First-principles data

| formula | symmetry | method | result |
|---|---|---|---|
| Cl6 Pb2 Zn1 | I4/mmm | PBE | cell volume V 448.6 Å³; number of atoms in the cell 18 |
| Ge1 O18 Ta2 Zr6 | P2$_1$ | r²SCAN | unit cell volume 692.3 Å³; number of formula units Z 2; volume per atom 12.82 Å³ |